Simulation summary

When Ir2ZrIn (I4/mmm) is calculated with PBEsol + SOC, the plasma energy (a) is 2.4 eV and the plasma energy (c) is 8.1 eV.
When orthorhombic NdRhSi$_2$ (Cmcm) is calculated with r2SCAN meta-GGA, the plasma energy (a) is 5.3 eV, the plasma energy (b) is 3.0 eV and the plasma energy (c) is 6.0 eV.
We ran DFT (PBEsol) on orthorhombic Ti$_5$P$_3$ (Pnma) and found that its plasma energy (a) is 1.6 eV, its plasma energy (b) is 2.0 eV and its plasma energy (c) is 1.8 eV.
We ran PBEsol + SOC on B2 TiOs (Pm-3m) and found that its plasma energy is 4.3 eV, its root mean square Fermi speed is 0.73 ×10⁶ m/s, its coupling weighted logarithmic mean phonon energy is 26 meV, its coupling weighted root mean square phonon energy is 30 meV, its lambda times mean square phonon energy is 85 meV² and its phonon energy below which half of lambda lies is 30 meV.
We ran r2SCAN meta-GGA on Cr3Si-type Mo$_3$Al and found that its plasma energy is 4.2 eV, its root mean square Fermi speed is 0.50 ×10⁶ m/s, its coupling weighted logarithmic mean phonon energy is 25 meV, its coupling weighted root mean square phonon energy is 26 meV, its lambda times mean square phonon energy is 230 meV² and its phonon energy below which half of lambda lies is 24 meV.
When cubic SrPtGe (P2$_1$3) is calculated with PBEsol + SOC, the plasma energy is 2.6 eV, the root mean square Fermi speed is 0.56 ×10⁶ m/s, the coupling weighted logarithmic mean phonon energy is 10 meV, the coupling weighted root mean square phonon energy is 14 meV, the lambda times mean square phonon energy is 41 meV² and the phonon energy below which half of lambda lies is 11 meV.
When orthorhombic ordered Hf$_{0.25}$Ti$_{0.75}$N (Cmmm) is calculated with PBEsol + SOC, the plasma energy is 7.1 eV, the root mean square Fermi speed is 0.69 ×10⁶ m/s, the states of both spins at Fermi level is 0.40 per eV per atom, the electron phonon coupling lambda is 0.70, the transport electron phonon coupling is 0.91 and the phonon energy below which half of the transport coupling lies is 28 meV.
We ran r2SCAN meta-GGA on hexagonal TaRu$_3$ (P$\bar{6}$m2) and found that its plasma energy is 6.2 eV, its root mean square Fermi speed is 0.48 ×10⁶ m/s, its states of both spins at Fermi level is 0.92 per eV per atom, its electron phonon coupling lambda is 1.15, its transport electron phonon coupling is 0.86 and its phonon energy below which half of the transport coupling lies is 16 meV.
We ran r2SCAN meta-GGA on MnP-type NiGe and found that its plasma energy is 5.1 eV, its root mean square Fermi speed is 0.69 ×10⁶ m/s, its coupling weighted logarithmic mean phonon energy is 18 meV, its coupling weighted root mean square phonon energy is 21 meV, its lambda times mean square phonon energy is 96 meV² and its phonon energy below which half of lambda lies is 19 meV.
We ran r2SCAN meta-GGA on tetragonal TbCoSi$_3$ (I4mm) and found that its plasma energy (a) is 4.3 eV and its plasma energy (c) is 3.5 eV.
When tetragonal Pd$_3$Cu$_2$Ag (P4/mmm) is calculated with r2SCAN meta-GGA, the plasma energy (a) is 6.4 eV and the plasma energy (c) is 5.5 eV.
We ran r2SCAN meta-GGA on orthorhombic Ta$_4$NbRh (Cmmm) and found that its plasma energy is 5.0 eV, its root mean square Fermi speed is 0.57 ×10⁶ m/s, its states of both spins at Fermi level is 0.50 per eV per atom, its electron phonon coupling lambda is 0.27, its transport electron phonon coupling is 0.27 and its phonon energy below which half of the transport coupling lies is 18 meV.